formula & space group & system & functional & remark & result & measured \\
\hline
Y$_{2}$MgPd$_{3}$ & P$\bar{3}$m1, no. 164 & - & r2SCAN & - & Y 4d electron count per atom (filled states) 2.1; normalized first moment of the occupied Y 4d projected density of states about E$_{F}$ -2.54 eV; Pd 4d electron count per atom (filled states) 9.4; normalized first moment of the occupied Pd 4d projected density of states about E$_{F}$ -3.30 eV & - \\
zinc-blende ZnSe & F-43m & vacancy of Zn next to interstitial H & HSE06 & - & E$_{b}$ (energy cost of separating the pair) for Vac$_{Zn}$′′ + H$_{i}^{•}$ ⇌ (Vac$_{Zn}$–H$_{i}$)′ 1.88 eV & - \\
Y4GeO8 & Pnma & - & r2SCAN & - & energy above hull (E$_{hull}$) 0.0 meV/atom; crystal binding energy relative to isolated atoms 6.76 eV/atom; ρ 5.26 g/cm3 & Y4GeO8 (phase not stated): density 5.1 g/cm³ \\
Sc4Pt2CuAu & R-3m & - & r2SCAN & - & N(E$_{F}$) including spin-orbit coupling 0.58 per eV per atom & - \\
ordered Ta$_{1.5}$Nb$_{0.5}$VN$_{3}$ & P$\bar{6}$, no. 174 & - & SCAN+rVV10 & - & average volume per atom 10.6 Å³/atom & - \\
Li3MnBiTe & R-3m & - & HSE06 & - & theoretical lowest direct bandgap 1.51 eV & - \\
Ba$_{4}$CaMg$_{3}$ & Pmmm, no. 47 & - & r2SCAN & - & spectral width of the indefinite-permittivity range 0.00 eV; ⟨ε$_{2}$^inter⟩ (800–2500 nm) 28 & - \\
CaFe$_{2}$Si$_{2}$ & I4/mmm, no. 139 & uniaxial strain ε = +2% along [100] & HSE12 & doubtful & average volume per atom 17.5 Å³/atom & - \\